Simulation summary

With r²SCAN, we obtain for the (110) tetragonal intermetallic Pm3Ag2 surface [P4/mmm, #123] a WF of 3.0 eV.
With r2SCAN+rVV10, we obtain for triclinic C10H6N2O4 [P-1, #2] an average Bader volume per C atom of 10.0 Å³, an average Bader volume per H atom of 5.9 Å³, an average Bader volume per O atom of 15.9 Å³ and an average Bader volume per N atom of 7.1 Å³.
With r²SCAN, we obtain for monoclinic intermetallic Pd2AuGa4 [C2/m, #12] an interband ε_2 at 3 eV of 12 and an interband ε_2 at 5 eV of 6.1.
With r2SCAN+rVV10, we obtain for tetragonal potassium europium copper telluride (KEuCu2Te4) [P4mm, #99] a volume of 27 A^3/atom.
With HSE06, we obtain for H_i in non-crystalline Al40O60 (mean over sites, Fermi level at the valence band's top, against H2 molecules) (remark: this method failed its lab check; a learned potential made the glass) an E_form for charge state +1 of -3.11 eV, an E_form for charge state 0 of 2.39 eV and an E_form for charge state -1 of 4.64 eV.
Calculations on La2SiO4Se [Pbcm] with r²SCAN yield a conduction-band Fröhlich electron–phonon coupling constant of 6.30 and a mean LO phonon frequency ω_LO of 35 meV.
With r²SCAN, we obtain for monoclinic intermetallic HfZrPd3 [C2/m, #12] a wavelength of the reflectance dip of 500 nm and a minimum reflectance of the dip of 38 %.
With r²SCAN, we obtain for tetragonal intermetallic Zr2Co [I4/mcm, #140] an average self-force constant of Zr of 111 N/m and an average self-force constant of Co of 92 N/m.
Calculations on As_S (site 1 of 3) in trigonal ordered HfS1.5Se0.5 [P3m1, #156] (1 in 12) with vdW-DF2 (remark: doubtful) yield a total spin moment m_s of the cell of 0.310 μ_B and a largest atomic spin magnetic moment of 0.123 μ_B.
With r2SCAN+U, we obtain for triclinic potassium copper plutonium oxide (K2CuPu3O12) [P-1, #2] an avg. Bader charge (K) of 0.90 e, an avg. Bader charge (Cu) of 1.27 e, an avg. Bader charge (Pu) of 2.76 e and an avg. Bader charge (O) of -0.94 e.
With r²SCAN, we obtain for monoclinic magnesium indium fluoride (MgInF5) [C2/c, #15] (remark: without LO-TO splitting) a maximum zone-center phonon frequency (no LO-TO splitting) of 595 cm⁻¹.
Calculations on ZrS [P63/mmc] with r²SCAN yield an elastic modulus c11 of 198 GPa, an elastic modulus c12 of 126 GPa, an elastic modulus c13 of 94.5 GPa, an elastic modulus c33 of 299 GPa and an elastic modulus c44 of 153 GPa.
With r2SCAN+rVV10, we obtain for triclinic FeMo2O10 [P-1, #2] an average frequency weighted by the Fe partial VDOS of 241 cm⁻¹, an average frequency weighted by the Mo partial VDOS of 264 cm⁻¹ and an average frequency weighted by the O partial VDOS of 425 cm⁻¹.
With r²SCAN, we obtain for a (211)-oriented surface of orthorhombic dysprosium aluminum boride (DyAlB4) [Pbam, #55] a surface formation energy of 2.0 J/m2.
With r²SCAN, we obtain for Heusler Ni2SnZr a n(Ni 3d) per atom summed over filled states of 8.9, a nickel 3d band centre (filled states only, Fermi level at zero) of -1.96 eV, a n(Zr 4d) per atom summed over filled states of 3.3, a zirconium 4d band centre (filled states only, Fermi level at zero) of -2.89 eV, a n(Sn 5s) per atom summed over filled states of 1.3 and a tin 5s band centre (filled states only, Fermi level at zero) of -8.80 eV.
Calculations on NaLuSiO4 [Pnma] (at 600 K) with r²SCAN yield a lattice contribution to the thermal conductivity of 3.1 W/mK, a κ_lat without phonon-isotope scattering of 3.1 W/mK, a lattice contribution to the thermal conductivity with 100 nm grains of 2.4 W/mK, a lattice thermal diffusivity α_L of 1.0 mm²/s, a constant-volume volumetric heat capacity ρc_v of 2.95 MJ/(m³ K) and an anharmonic linewidth/frequency (heat-capacity-weighted, %) of 3.5.